Interstitial Pt (Ptᵢ) diffusion in SiC (silicon carbide) (3C, q=0) was studied in RPA+ on r2SCAN's orbitals (remark: this method missed its lab check), where its migration barrier (in all three dimensions) equals 2.25 eV. Within r2SCAN, KV₄O₁₀F in #8 is found to have a shear modulus of 27 GPa and a Young's modulus of 65 GPa.